DFT results

Crystal & Space group & Case & Method & Result \\
\hline
S6 Se2 Sn3 Ti1 & #5 & neutral Sn-on-Se antisite, relative to the pure elements, supercell of 24 atoms & r2SCAN+rVV10 & E$_f$ 0.96 eV \\
Ga1 Zn1 Zr6 & #200 & - & DFT (r2SCAN) & electronic density of states at the Fermi level N(E$_F$) 0.38 per eV per atom \\